{"compound": "orthorhombic TiTa3Si2", "space_group": "Cmmm", "method": "DFT (r2SCAN)", "magnetization M [μB per atom]": 0.00}
{"compound": "RuSe2", "space_group": "Pa-3", "method": "DFT (r2SCAN)", "magnetization M [μB per atom]": 0.00}
{"compound": "tetragonal Ca3NdPd4", "space_group": "P4/mmm", "method": "PBEsol+SOC", "magnetization M [μB per atom]": 0.42}
{"compound": "HgCd7Te8", "space_group": "F-43m", "method": "r2SCAN+rVV10", "magnetization M [μB per atom]": 0.00}
{"compound": "tetragonal NaMgIrH6", "space_group": "P4/nmm", "method": "DFT (r2SCAN)", "magnetization M [μB per atom]": 0.00}
{"compound": "tetragonal MnNiRhGe", "space_group": "I-4m2", "method": "DFT (r2SCAN)", "magnetization M [μB per atom]": 1.09}
{"compound": "SiPF7", "space_group": "R3m", "method": "r2SCAN+rVV10", "magnetization M [μB per atom]": 0.00}
{"compound": "rhombohedral InCr3VTe8", "space_group": "R3m", "method": "r2SCAN+rVV10", "magnetization M [μB per atom]": 0.77}
{"compound": "CdHgVO4", "space_group": "Cm", "method": "optB88-vdW", "magnetization M [μB per atom]": 0.14}
{"compound": "Ca2LaPt2", "space_group": "P21/m", "method": "DFT (r2SCAN)", "magnetization M [μB per atom]": 0.00}
{"compound": "tetragonal FePd6Ag", "space_group": "P4/mmm", "method": "DFT (r2SCAN)", "magnetization M [μB per atom]": 0.65}
{"compound": "tetragonal La2ScSi2", "space_group": "P4/mbm", "method": "r2SCAN+rVV10", "magnetization M [μB per atom]": 0.08}
{"compound": "tetragonal Ti2V5W5Cd6", "space_group": "P4mm", "method": "DFT (r2SCAN)", "magnetization M [μB per atom]": 0.00}
{"compound": "Magnéli phase V8O15", "method": "r2SCAN+U", "magnetization M [μB per atom]": 0.43}
{"compound": "rhombohedral Sr4CoRe2O12", "space_group": "R-3m", "method": "r2SCAN+U", "magnetization M [μB per atom]": 0.00}
{"compound": "YSc2Mg", "space_group": "P4/mmm", "method": "DFT (r2SCAN)", "magnetization M [μB per atom]": 0.00}
{"compound": "MoGa2", "space_group": "Fddd", "method": "r2SCAN+rVV10", "magnetization M [μB per atom]": 0.00}
{"compound": "triclinic C6H20CuNiO16", "space_group": "P-1", "method": "r2SCAN+U+rVV10", "magnetization M [μB per atom]": 0.07}
{"compound": "nitratine (NaNO3)", "space_group": "R-3c", "method": "rev-vdW-DF2", "magnetization M [μB per atom]": 0.00}
{"compound": "orthorhombic AuScGeO5", "space_group": "P212121", "method": "r2SCAN+rVV10", "magnetization M [μB per atom]": 0.00}
{"compound": "ThFe2C2", "space_group": "I4/mmm", "method": "DFT (r2SCAN)", "magnetization M [μB per atom]": 0.00}
{"compound": "cubic CrFe4Pt", "space_group": "F-43m", "method": "HSEsol", "magnetization M [μB per atom]": 2.71}
{"compound": "PuAl3", "space_group": "Pm-3m", "method": "DFT (r2SCAN)", "magnetization M [μB per atom]": 0.00}
{"compound": "monoclinic SrMnTi(PO4)3", "space_group": "Cc", "method": "r2SCAN+U", "magnetization M [μB per atom]": 0.22}
{"compound": "tetragonal FeCo2Ir2ZnGa2", "space_group": "P4mm", "method": "DFT (r2SCAN)", "magnetization M [μB per atom]": 0.65}
{"compound": "Ti8InBi2", "space_group": "C2/m", "method": "DFT (r2SCAN)", "magnetization M [μB per atom]": 0.00}